Compound & Symmetry & Case & Theory & BEEF-vdW decomposition energy ΔE$_d$ (compound minus competing-phase mixture) [meV atom⁻¹] \\
\hline
KYBeSe3 & Cmcm & compare: mixture & BEEF-vdW against the same mixture & 42 \\